SnSmO (space group No. 129) was studied in HSE12s, where its unit-cell volume equals 128.1 Å³ and its number of formula units Z equals 2.
ordered Ba0.6Sr0.2Ca0.2O (space group No. 8) was studied in HSEsol+SOC, where its unit-cell volume equals 366.2 Å³ and its number of atoms in the cell equals 20.
Within mBEEF, Bi4AgPd3Sr2 (space group No. 115) is found to have a unit-cell volume (10 atoms) of 257.8 Å³.
Within DFT (r2SCAN), ZnCuBa (space group No. 187) is found to have a unit-cell volume (3 atoms) of 79.05 Å³.
Within r2SCAN+rVV10, LaBa2Te3 (space group No. 12) is found to have a unit-cell volume of 942.0 Å³ and a number of atoms in the cell of 24.
BPS4 (space group No. 82) was studied in r2SCAN+rVV10, where its unit-cell volume equals 224.5 Å³ and its number of formula units Z equals 2.
GeSi5 (space group P-3m1) was studied in DFT (LDA), where its unit-cell volume equals 238.6 Å³ and its number of formula units Z equals 2.
SrCaNi2Si2 (space group P4mm) was studied in DFT-PBEsol, where its unit-cell volume equals 116.0 Å³ and its number of formula units Z equals 1.
Within DFT (r2SCAN), CaLa2Te4 (space group I-42d) is found to have a unit-cell volume of 914.0 Å³, a number of atoms in the cell of 28 and a volume per atom of 32.64 Å³.
Within PET-MAD-S 1.6 (machine-learned potential), InAl2AsSb2 (space group I-4m2) is found to have a unit-cell volume of 345.8 Å³ and a number of formula units Z of 2.
Within MACE-MPA-0 (machine-learned potential), Al5AgMoNb (space group No. 25) is found to have a unit-cell volume (8 atoms) of 123.6 Å³.
Within r2SCAN+rVV10, elpasolite ScNaCs2Cl6 is found to have a unit-cell volume of 1126 Å³, a number of atoms in the cell of 40 and a volume per atom of 28.16 Å³.
MnFeTe2 (space group P-3m1) was studied in DFT-PBE, where its unit-cell volume (Z = 1) equals 79.49 Å³ and its volume per atom equals 19.87 Å³.
Within DFT (LDA), Ti2Ge (space group No. 194) is found to have a unit-cell volume (Z = 2) of 88.51 Å³ and a volume per atom of 14.75 Å³.
BiPdIn2S6 (space group P21/m) was studied in r2SCAN+rVV10, where its unit-cell volume equals 494.0 Å³, its number of atoms in the cell equals 20 and its volume per atom equals 24.70 Å³.
Within r2SCAN+rVV10, ZnLa2BaSe4S (space group No. 140) is found to have a unit-cell volume of 950.0 Å³, a number of atoms in the cell of 36 and a volume per atom of 26.39 Å³.
Within EAM (force field), CoFeTaTi (space group No. 216) is found to have a unit-cell volume of 222.4 Å³ and a number of atoms in the cell of 16.
hexagonal close-packed Zn was studied in DFT-PBEsol, where its unit-cell volume equals 28.05 Å³ and its number of atoms in the cell equals 2.
LuHOS (space group No. 11) was studied in DFT-PBEsol, where its unit-cell volume equals 113.9 Å³ and its number of atoms in the cell equals 8.
PbCa3Se4 (space group No. 74) was studied in hybrid DFT (HSE06), where its unit-cell volume (32 atoms) equals 869.8 Å³.
Within DFT-PBEsol, Sn2CdNi (space group No. 164) is found to have a unit-cell volume of 82.63 Å³ and a number of formula units Z of 1.
cubic MgNaH3 was studied in DFT (r2SCAN), where its unit-cell volume (5 atoms) equals 56.05 Å³.
Within DFT-PBEsol, Co3Al2Si (space group P4/mmm) is found to have a unit-cell volume (Z = 1) of 65.88 Å³ and a volume per atom of 10.98 Å³.
TcMnF6 (space group No. 225) was studied in r2SCAN+U, where its unit-cell volume (32 atoms) equals 524.8 Å³.